Computed values

| formula | space group | system | functional | remark | result | expt. |
|---|---|---|---|---|---|---|
| Ni2CaSi2 | I4/mmm | - | PET-OMAD-S (machine-learned potential) | without LO-TO splitting | maximum zone-center phonon frequency (no LO-TO splitting) 357 cm^-1 | - |
| NiW2Hf3Si3 | Amm2 | - | r2SCAN | - | density ρ 12.25 g/cm3; signed distance to the hull of all other phases (positive above) 42 meV atom⁻¹; cohesive energy (E_coh) 6.66 eV/atom; density of states at the Fermi level 0.30 per eV per atom | - |
| SnAgPd2 | P-6m2 | lattice parameters set to Au2AgSn values | PBEsol | - | ρ_0λ within the basal plane 13.40 10⁻¹⁶ Ω m²; ρ_0λ along c 16.97 10⁻¹⁶ Ω m² | - |
| ordered In0.2Ga0.4Al0.4N | R3m | - | PBEsol | doubtful | ε(0) 10.5 | - |
| skutterudite Co2Ge3Te3 | - | - | r2SCAN | - | density ρ 7.20 g/cm3; signed distance to the hull of all other phases (positive above) -39 meV atom⁻¹; cohesive energy (E_coh) 3.63 eV/atom | - |
| Mg2HfB6 | R-3m | - | PET-OMAD-S (machine-learned potential) | - | speed of sound (shear waves, polycrystal) 5.271 km/s; Debye characteristic temperature from elastic data 812.7 K | - |
| NbMoCN | P3m1 | - | revPBE | - | density of states within about 0.2 eV of the Fermi energy 0.316 states/eV per atom; mean magnitude of the group velocity on the Fermi surface 3.289 10⁵ m/s | - |
| Mo2CAl | P-6m2 | - | PBE | - | E_f -0.11 eV/atom | - |
| LaMo6Se8 | R-3 | - | r²SCAN+rVV10 | - | plasma frequency along the direction where it is highest 1.50 eV; ratio of the largest to the intermediate principal plasma frequency 1.7 | - |
| rhombohedral perovskite NiLaO3 | - | double counting: following, kelvin: 600 | PBEsol+DMFT at 600 K with no U on the anions | - | minimum of the magnetic-ion character at the VBM and at the CBM (DMFT, 0 if gapless or if the gap is set by a wide band) 0.0 % | - |
| diamond-cubic Ge | - | under 1 GPa pressure | PBEsol | - | lattice constant a 5.644 Å; density ρ 5.366 g/cm3; average nearest-neighbour interatomic distance 2.444 Å; min. Ge–1NN distance 2.444 Å; first-shell Ge bond distance (max.) 2.444 Å; relative volume variation -1.432 % | Ge (diamond, Fd-3m) at ambient pressure: a = 5.658 Å (298 K); Ge (α, Fd-3m) at ambient pressure: density 5.32 g/cm³ |
| γ-CuTi-type AgZr | - | - | PBEsol | - | intrinsic resistivity at 300 K 14.7 μΩ cm | - |
| In3PtBa | I4mm | - | r2SCAN | - | E_f -0.69 eV/atom | - |
| Tl2MgSiSe4 | I-42m | - | an optimally tuned hybrid (PBE-based) | - | tuned fraction of short-range exact exchange 31.5 %; position variance ⟨r²⟩ − ⟨r⟩² of the tuning Wannier function 3.05 Å² | - |
| LuGdLa2O6 | P21/c | - | r2SCAN | the magnetic order is undecided | net magnetic moment μ 0.70 Bohr magnetons per atom | - |
| defect chalcopyrite Ga2MnSe4 | - | - | PBE | - | density ρ 4.70 g/cm3; signed distance to the hull of all other phases (positive above) -10 meV atom⁻¹; cohesive energy (E_coh) 3.36 eV/atom | - |
| Al2LaGe2 | P-3m1 | - | PBEsol | - | phonon-limited basal-plane resistivity at 300 K 15.80 μΩ cm; c-axis resistivity due to electron-phonon scattering at 300 K 85.63 μΩ cm; electron-phonon interaction constant lambda 0.339; electronic mean free path ℓ at 300 K 8.277 nm | - |
| AcTe2F | Amm2 | - | r²SCAN+rVV10 | - | mean atomic volume 28.2 Å^3/atom | - |
| Cs2CdP2O7 | Pnma | - | an independent-particle absorption spectrum (r²SCAN, shifted to HSE06's gap) | - | birefringence Δn at 589 nm 0.009; n(589 nm) 1.60; calculated absorption onset offset E_onset − E_g 0.71 eV | - |
| CaSi2 | I4/mmm | - | PBE+D3(BJ) | - | density of states within about 0.2 eV of the Fermi energy 0.401 states/eV per atom; mean magnitude of the group velocity on the Fermi surface 6.795 10⁵ m/s | - |
| LuBaO2Cl | Pnma | - | r2SCAN | - | E_f -3.21 eV/atom | - |
| (100)-oriented HgThAs2O8 surface | I-4m2 | - | HSE06, with the vacuum from r²SCAN+rVV10 | - | surface HSE06-calculated ionization energy (IE) 8.47 eV; surface electron affinity χ calculated with HSE06 4.65 eV | - |
| Ni3GeTe2 | P63/mmc | - | r2SCAN | - | mean atomic volume 18.8 Å^3/atom | - |
| EuBeF4 | I41/a | - | r2SCAN | - | mean atomic volume 12.3 Å^3/atom | - |